Calculated properties

With GGA-PBE, we obtain for calcium tetrafluoroberyllate (CaBeF4) [I-42m] a magnetic moment of 0.00 μB/formula unit. With optB86b-vdW, we obtain for La3Mg2 [I4/mmm] a magnetic moment of 0.00 μB/formula unit. Calculations on Pu4YCo3 [I4/mcm] with PBEsol+SOC (remark: another spin order may be lower) yield a magnetic moment of 17.60 μB/formula unit. With r²SCAN, we obtain for GePoO4 [I4_1/amd] a magnetic moment of 0.00 μB/formula unit. With mBEEF, we obtain for Co3Ni5 [P2/m] a magnetic moment of 9.03 μB/formula unit. Calculations on Ba2Cu2FeF12 [P-1] with r2SCAN+U yield a magnetic moment of 0.00 μB/formula unit. Calculations on NaCl-type lanthanum monobismuthide with r2SCAN+rVV10 yield a magnetic moment of 0.00 μB/formula unit. With r2SCAN+U, we obtain for LaNiO3 [I4/mcm] a magnetic moment of 1.0 μB/formula unit. Calculations on Pt4Zn5Ga3 [P-43m] with r²SCAN yield a magnetic moment of 0.00 μB/formula unit. With r2SCAN+U, we obtain for Hg3MoO6 [R-3] a magnetic moment of 0.00 μB/formula unit. Calculations on TiTa2Se4 [C2/m] with HSE yield a magnetic moment of 2.00 μB/formula unit. Calculations on cubic Laves phase ZrCr2 with optB88-vdW yield a magnetic moment of 0.00 μB/formula unit.